Calculated properties

At the r²SCAN+rVV10 level, Co2TaTe6 [C2/m] shows a layer spacing in the crystal of 6.70 Å and a shortest contact between layers of 3.82 Å.